First-principles data

At the r2SCAN meta-GGA level, orthorhombic SrFeN$_3$ in Cmcm shows an energy above the hull (EAH) of 0.0 meV atom⁻¹, a cohesive energy per atom of 4.66 eV/atom and a ρ$_{calc}$ of 4.46 g/cm^3.
According to PET-MAD-S 1.6 (machine-learned potential), orthorhombic TaPt$_5$ in Cmmm (at 4 GPa) (remark: without LO-TO splitting) has a maximum zone-center phonon frequency (no LO-TO splitting) of 181 cm⁻¹.
According to r2SCAN meta-GGA, BaNb7O9 in P4/mmm (at 600 K) has a κ-weighted median phonon group velocity for transport along the most conductive direction of 2.1 km s⁻¹ and a median heat-carrier lifetime in the most thermally conductive direction of 3.9 ps.
At the r²SCAN+rVV10 level, monoclinic Cd$_2$Pb$_2$Sb$_3$P (001) in C2 shows an E$_{surf}$ of 0.47 J m⁻².